Computed values

AlN/GaN gated with NbC (strain = −0.2%, barrier thickness = 11 ML, In in channel layer no. 2) by PBE (remark: planes in order from the GaN) → sheet carrier density 18.1 10¹²/cm², average potential barrier height 2.00 eV, smallest buckling amplitude among the nitride planes 0.58 Å, depth of the two-dimensional electron gas 3.84 Å, subband energy separation 0.833 eV
Hf on nitride planes Al·Ga·Al·Al·Ga·Al·Al·Ga·Al·Al on GaN at −1% strain by GGA-PBEsol (remark: planes in order from the GaN) → sheet carrier density 10.6 10¹²/cm², average potential barrier height 1.01 eV, smallest buckling amplitude among the nitride planes 0.58 Å, depth of the two-dimensional electron gas 12.8 Å, subband energy separation 0.305 eV
TiN-gated GaN with a 10-monolayer nitride barrier (layer sequence 9×Al, 1×Ga) and In in channel monolayer 4 at strain ε = −2.2% by GGA-PBEsol (remark: planes in order from the GaN) → sheet carrier density 21.3 10¹²/cm², average potential barrier height 1.91 eV, smallest buckling amplitude among the nitride planes 0.60 Å, depth of the two-dimensional electron gas 7.89 Å, subband energy separation 1.16 eV